DFT (PBEsol) gives Cu2B2STeSe2 in C2 a unit-cell volume of 269.5 Å³, a number of formula units Z of 2 and a volume per atom of 16.84 Å³.
DFT (r2SCAN) gives Sr3Tm2Ge3O12 in Ia-3d a cell volume V (Z = 8) of 2211 Å³.
PET-OMAD-S+D3(BJ) (machine-learned potential) predicts that ZnHfO₃ in R3c has a volume of the conventional unit cell (hexagonal axes) of 336.9 Å³ and a number of formula units Z of 6.
PET-OMat-S (machine-learned potential) gives Cu₂HgSnS₄ in Fmm2 a volume of the conventional unit cell (32 atoms) of 700.1 Å³.
DFT (r2SCAN) predicts that BeSiO₃ in Cmme has a cell volume (Z = 4) of 230.0 Å³ and a volume per atom of 11.50 Å³.
PET-OMAD-S (machine-learned potential) gives ordered Mg₀.₅Zn₀.₅O in I4₁/amd a cell volume of 152.7 Å³ and a number of atoms in the cell of 16.
DFT (r2SCAN) predicts that CuIr₂O₆ in P321 has a cell volume of 272.2 Å³ and a number of formula units Z of 3.
DFT (PBEsol) predicts that CaFe2O4-type strontium scandate has a unit cell volume of 342.8 Å³, a number of atoms in the cell of 28 and a volume per atom of 12.24 Å³.
DFT (LDA) predicts that ordered Ba₀.₂Ca₀.₈O in C2/m has a unit-cell volume of 288.8 Å³, a number of atoms in the cell of 20 and a volume per atom of 14.44 Å³.
PET-OMAD-S (machine-learned potential) predicts that Sr₂InSi in Amm2 has a conventional cell volume (Z = 2) of 246.6 Å³ and a volume per atom of 30.83 Å³.
DFT (r2SCAN) gives V₉Cr₃Ni₄ in P4̄2m a unit cell volume (16 atoms) of 198.7 Å³.
WC gives YGa₃Al₂ in P3̄m1 a conventional cell volume (6 atoms) of 110.5 Å³.